Simulation summary

formula  symmetry  system  method  remark  result
KNa₃WO₅  C2/m, No. 12  hole transport  r²SCAN + SOC  The holes are so heavy that they may hop rather than move in bands, which the calculation assumes  Seebeck coefficient at 600 K (doping 1e+18 per cm³) 814 μV/K; Seebeck coefficient at 600 K (doping 1e+19 per cm³) 615 μV/K; Seebeck coefficient at 600 K (doping 1e+20 per cm³) 417 μV/K; Seebeck coefficient at 600 K (doping 1e+21 per cm³) 217 μV/K
Ta₂W₃  P4/mmm, No. 123  -  DFT (r2SCAN)  -  plasma frequency 7.06 eV; rms Fermi velocity 7.91 ×10⁵ m/s; resistivity times mean free path 8.67 ×10⁻¹⁶ Ω m²; lowest plasma frequency 6.33 eV; highest plasma frequency 7.39 eV; resistivity times mean free path along best axis 7.77 ×10⁻¹⁶ Ω m²
KOH·4H₂O  P2₁/c, No. 14  (11-1) face, a half-occupied layer of O₂H₂ termination above 2 H, from the bulk band edges  r²SCAN+rVV10  -  surface electron affinity 0.96 eV
Cs3SrPu2Br9  P-3m1  -  r²SCAN+rVV10  -  site moments (Pu) 5.49 μB
Sc₃OsO  Cmcm, No. 63  -  DFT (r2SCAN)  -  mean Bader charge (Sc) 1.45 e; mean Bader charge (Os) -2.82 e; mean Bader charge (O) -1.53 e
V9O22  P-1  -  r²SCAN+U  -  formation energy -2.28 eV per atom
Sr₂MgAsP  Cmc2₁, No. 36  -  r²SCAN + SOC  -  undoped Seebeck coefficient with scattering by density of states (900 K) -657 μV/K
CdPoI  C2/m  -  r²SCAN+rVV10  -  hole density of states mass 0.85 m_e; effective density of valence states at 300 K 2e+19 per cm³; distance to the next valence band 0.81 eV
SrNb₈O₁₄  Pbam, No. 55  -  r²SCAN shifted to the HSE06 gap  -  refractive index at long wavelengths 3.24; electronic permittivity 10.5; refractive index at 589 nm 3.14; birefringence at long wavelengths 0.390; birefringence at 589 nm 0.270; onset of direct absorption at 1 per μm 0.94 eV
Mo₃Al  Immm, No. 71  -  MACE-MPA-0 (machine-learned potential)  without LO-TO splitting  highest zone-center phonon 290 cm⁻¹
Fr4NpO5  I4  -  hybrid DFT (HSE06)  -  calculated band gap 3.56 eV
SrCa₃Rh₆Mg₂  R3m, No. 160  -  TPSS  doubtful: the average over energy may be far from the value at the Fermi level itself, and can even change the other way  density of states within about 0.4 eV of the Fermi level 0.905 states/eV per atom
GaAl₃N₃As  P3m1, No. 156  -1.6% (0001) biaxial strain  DFT (r2SCAN)  -  lowest optical phonon at the zone centre (negative if imaginary) 69.94 cm⁻¹
MgZnPtO₄  Imma, No. 74  (101) face  DFT (r2SCAN)  may be polar  surface energy 1.77 J/m²
Y₃Ir₂Pd  P4/mmm, No. 123  -  MACE-MPA-0 (machine-learned potential)  -  volume 20.8 Å³ per atom
C₁₁H₁₈O₄  P-1, No. 2  -  r²SCAN+rVV10  -  mean Bader charge (C) 0.37 e; mean Bader charge (H) 0.04 e; mean Bader charge (O) -1.19 e